Simulation summary

## Al₄CaTa₂ in I4/mmm
r²SCAN results
volume of the conventional unit cell: 261.7 Å³
number of formula units Z: 2
volume per atom: 18.69 Å³

## pentaborane (B₅H₉) in I4mm
r2SCAN+D3(BJ) results
unit-cell volume (Z = 2): 249.4 Å³

## AsFS₃ in Pc
r2SCAN+D3(BJ) results
unit cell volume (Z = 2): 233.0 Å³

## Au₄BiIn₂Sn in Fmmm
r²SCAN results
conventional cell volume: 756.2 Å³
number of formula units Z: 4
volume per atom: 23.63 Å³

## AlGeW in I4mm
r²SCAN results
unit cell volume: 89.92 Å³
number of atoms in the cell: 6

## carbon (C) in Fd3̄m
r²SCAN results
unit-cell volume (8 atoms): 45.13 Å³

## H₂HfTe in R3m
PBEsol+D3(BJ)+SOC results
unit cell volume (hexagonal axes): 154.2 Å³
number of formula units Z: 3

## Heusler Ru2TiSn in Fm-3m
r²SCAN results
cell volume: 244.3 Å³
number of formula units Z: 4

## CrRuTaV in P4mm
PBEsol results
cell volume (4 atoms): 54.89 Å³

## HfS₂Se₁₀Zr₅ in P1
r2SCAN+D3(BJ) results
cell volume: 450.6 Å³
number of formula units Z: 1

## CuNiRh₆ in C2/m
PBEsol results
unit cell volume: 206.9 Å³
number of formula units Z: 2
volume per atom: 12.93 Å³

## Mn₃NiO₁₂Y₄ in P1̄
r2SCAN+rVV10 results
cell volume V (Z = 1): 218.0 Å³

## O₈ReSm₃ in P2₁/c
r²SCAN results
cell volume V: 614.4 Å³
number of atoms in the cell: 48
volume per atom: 12.80 Å³

## AgCu₅ in P4/mmm
PET-MAD-S 1.6 (machine-learned potential) results
unit-cell volume (Z = 1): 74.86 Å³

## Ni₂RuTa₂ in I4/mmm
r²SCAN results
cell volume (10 atoms): 139.9 Å³

## La3CuSnSe7 in P63
PET-OMAD-S (machine-learned potential) results
volume of the conventional unit cell: 621.7 Å³
number of atoms in the cell: 24
volume per atom: 25.90 Å³

## Bi₅SbSe₃Te₆ in Cm
PET-OMAD-S+D3(BJ) (machine-learned potential) results
unit cell volume: 889.5 Å³
number of atoms in the cell: 30
volume per atom: 29.65 Å³

## AlLa₂MnO₆ in C2/m
PBEsol results
unit cell volume (20 atoms): 226.2 Å³

## HfNbCN in R3m
PET-OMat-S (machine-learned potential) results
volume of the unit cell (hexagonal axes): 139.9 Å³
number of formula units Z: 3
volume per atom: 11.66 Å³

## Cu₅Pd₂ in C2/c
r²SCAN results
unit cell volume (Z = 4): 352.4 Å³

## gamma-InSe in R3m
HSE06+D3(BJ) results
unit cell volume (hexagonal axes): 337.1 Å³
number of formula units Z: 6
volume per atom: 28.10 Å³

## BaFeO₆Te in C2
r2SCANh results
unit-cell volume (Z = 2): 265.3 Å³

## beta-tungsten monoboride
PBEsol results
volume of the conventional unit cell: 82.10 Å³
number of atoms in the cell: 8

## Pb₄S₃Se₂Sn in I4/mmm
rSCAN results
volume of the conventional unit cell (20 atoms): 544.6 Å³